Calculated properties

Task: estimate the HSE06, of the electrons alone, at long wavelengths result for CaNb₂O₄ in No. 57.
Answer: linear birefringence 1.187 and optical index n 2.780

Task: estimate the HSEsol, of the electrons alone, at long wavelengths result for LaGaTe2 in R-3m.
Answer: linear birefringence 0.007 and optical index n 3.184

Task: estimate the r²SCAN, of the electrons alone, at long wavelengths result for Pa₃Ir₃Sb₄ in No. 220.
Answer: linear birefringence 0.000 and optical index n 5.451

Q: What does HSEsol, of the electrons alone, at long wavelengths give for ordered Ga₀.₆Al₀.₄As in No. 5?
A: The linear birefringence is 0.001 and the optical index n is 3.106.
As measured, Ga0.6Al0.4As (alloy, F-43m) has a refractive index of 4.1 (at 457.9 nm).

Task: estimate the r²SCAN, of the electrons alone, at long wavelengths result for Na₂H₄TeO₆ in No. 15.
Answer: linear birefringence 0.114 and optical index n 1.613

Task: estimate the B3LYP, of the electrons alone, at long wavelengths result for LiAl(CN2)2 in Pbcn.
Answer: linear birefringence 0.516 and optical index n 1.834

Q: What does r²SCAN, of the electrons alone, at long wavelengths give for KTlRe₂O₈ in No. 2?
A: The linear birefringence is 0.008 and the optical index n is 1.764.

Task: estimate the HSE06, on the structure from r²SCAN+U, of the electrons alone, at long wavelengths result for MgFeP₂O₇ in No. 2.
Answer: linear birefringence 0.033 and optical index n 1.667

Q: What does r²SCAN, of the electrons alone, at long wavelengths give for Na₂ZnGeO₄ in No. 7?
A: The linear birefringence is 0.025 and the optical index n is 1.696.

Q: What does r²SCAN, of the electrons alone, at long wavelengths give for BeTiGeO5 in Pnma?
A: The linear birefringence is 0.397 and the optical index n is 2.094.